Calculated properties

BeS (space group P42/mnm) | PBEsol on HSE06 bands + SOC | electron mobility averaged over all directions at room temperature 400.2 cm²/(V s) | ab-plane electron mobility μ_e at room temperature 422.4 cm²/(V s) | electron mobility μ_e in the c direction at room temperature 355.6 cm²/(V s) | electron mobility parallel to the applied stress at room temperature 355.6 cm²/(V s) | average μ_e perpendicular to the stress direction at room temperature 422.4 cm²/(V s) | μ_p at room temperature (isotropic average) 109.9 cm²/(V s)
film of Ca2Nb2O7(110) on BiAlO3(11-20) | r2SCAN+rVV10 with HSE06 band edges | ΔE_v (Ca2Nb2O7 relative to BiAlO3) 1.11 eV | ΔE_c (Ca2Nb2O7 relative to BiAlO3) 0.355 eV
Li3MnO4 (space group Pmn21) | HSE06 | magnitude of the largest Mn magnetic moment within atomic spheres 1.60 μB
Nb0.5Zr0.5C (space group Fm-3m), random alloy | r2SCAN | average first-neighbour Nb–C interatomic distance 2.28 angstrom | average first-neighbour Zr–C interatomic distance 2.32 angstrom
RhAg7F12 (space group R-3) | r2SCAN (remark: has imaginary modes; may be too low, without LO-TO splitting) | maximum phonon frequency 520 cm^-1
PdMgBa (space group P4/nmm) | r2SCAN (remark: metallic, and in good metals electrons carry most of the heat) | bulk modulus divided by modulus of rigidity 1.76 | longitudinal speed of sound 2.86 km/s | v_t 1.63 km/s | Debye sound velocity v_D 1.81 km/s | Debye temperature 176 K | theoretical minimum κ_L 0.36 W m⁻¹ K⁻¹
C14H18N2S6 (space group P-1) | r2SCAN+rVV10 | occupation n_2p per C atom 2.8 | occupied C 2p band center relative to the valence band maximum -5.21 eV | occupation n_1s per H atom 0.7 | occupied H 1s band center relative to the valence band maximum -5.19 eV | occupation n_2p per N atom 3.1 | occupied N 2p band center relative to the valence band maximum -6.75 eV
Pd9NbY2 (space group P4/mmm) | r2SCAN+DMFT at 600 K with a fixed double counting | magnetic-ion PDOS normalized to the total DOS at the poorer DMFT gap edge (0 when the gap is absent or determined by a wide band) 0.00 %
TiGeO4 (space group I41/amd) | r2SCAN | average volume per atom 11 Å3/atom
Nb2TiC3 (space group C2/m) | r2SCAN | principal component of the electric field gradient at the titanium site 0.26 ×10²¹ V/m² | Ti quadrupolar asymmetry parameter η_Q 0.57 | modulus of the titanium nuclear quadrupole coupling e²Qq/h 1.54 MHz | max. NQR freq. (Ti) 0.320 MHz
Np (space group P4/nmm) | revTPSS | D(E) averaged from about 0.2 eV below to about 0.2 eV above E_F 2.053 states/eV per atom
Zn2RaP2 (space group I4/mmm) | r2SCAN | ΔE_hull 0.0 meV/atom | cohesion energy 3.01 eV/atom | density ρ 6.28 g/cm³ | energy of formation including the spin-orbit interaction -0.772 eV/atom
Zr2InCSb (space group P3m1) | r2SCAN | formation enthalpy -0.6 eV/atom
antiperovskite AgMn3N (space group Pm-3m) | r2SCAN | R at λ = 450 nm 48 % | R at λ = 550 nm 45 % | R at λ = 633 nm 47 % | R at λ = 650 nm 47 %
Bi3LuO6 (space group R-3), holes | r2SCAN + SOC | Seebeck coefficient at 600 K and a carrier concentration of 1e+18 cm⁻³ 738 μV/K | Seebeck coefficient at 600 K and a carrier concentration of 1e+19 cm⁻³ 540 μV/K | Seebeck coefficient at 600 K and a carrier concentration of 1e+20 cm⁻³ 342 μV/K | Seebeck coefficient at 600 K and a carrier concentration of 1e+21 cm⁻³ 147 μV/K
C2H9N4Te4P (space group Cc) | rVV10 | conduction-band effective mass 0.99 m_0